Calculated properties

Compound, Symmetry, Theory, 1L electron affinity [eV], Single-layer total magnetization [μB per formula unit], out-of-plane distance between a layer's outermost nuclei [angstrom], Bulk interlayer spacing [angstrom], Minimum interlayer atom–atom distance [angstrom]
monoclinic FeHfCl6, C2/c, r2SCAN+U+rVV10, 4.12, 4, 2.87, 5.84, 3.65